First-principles data

According to r2SCAN, Bi6Ca4O13 (Amm2) has a unit cell volume (Z = 2) of 749.8 Å³.
At the rVV10 level, Bi2SSb2Te5 (R3m) shows a unit cell volume (hexagonal axes) of 1002 Å³ and a number of atoms in the cell of 30.
At the MACE-MPA-0 (machine-learned potential) level, IrCo2NiAl4 (R-3m) shows a cell volume (hexagonal axes, 24 atoms) of 295.8 Å³ and a volume per atom of 12.33 Å³.
According to HSE06, Ge3TaTi2 (P2/m) has a cell volume V of 95.49 Å³ and a number of formula units Z of 1.